Computed values

When sodium yttrium orthosilicate (#62) is calculated with DFT (r2SCAN), the total spin moment per formula unit is 0.00 μB. We ran r2SCAN+rVV10 on ZrTl₄Te₄ (#148) and found that its total magnetic moment is 0.00 μB/formula unit. We ran r2SCAN+U on KPuIrO6 (Imma) and found that its magnetic moment per formula unit is 0.7 μB. When SnCrTh₂N₂As₂ (#115) is calculated with DFT (r2SCAN) (remark: another spin order may be lower), the total spin moment is 3.77 μB per formula unit. When Fe3Rh2Ga (P-3m1) is calculated with DFT (r2SCAN), the magnetic moment per formula unit is 9.65 μB. We ran DFT (r2SCAN) on elpasolite CoNaRb₂F₆ (remark: other calculations of this phase find no net moment) and found that its magnetic moment is 4.0 μB/formula unit. We ran DFT (r2SCAN) on Sc15RuW16N48 (P1) (remark: the magnetic order is undecided) and found that its total magnetic moment is 1.00 μB per formula unit. We ran DFT (r2SCAN) on AlGaOs₂FeSi₃ (#2) and found that its total magnetic moment is 0.00 μB per formula unit. We ran r2SCAN+rVV10 on ScTl₂Cs₆Te₄F₂₃ (#10) and found that its magnetic moment per formula unit is 0.00 μB. We ran DFT (LDA) on manganese aluminum boride MAB phase and found that its total spin moment is 0.00 μB/formula unit. When Li2In4Se4S (P-3m1) is calculated with r2SCAN+rVV10, the net magnetic moment is 0.00 μB/formula unit. When AuCaBa₂O₆ (#225) is calculated with DFT (r2SCAN), the total magnetic moment per formula unit is 1.0 μB.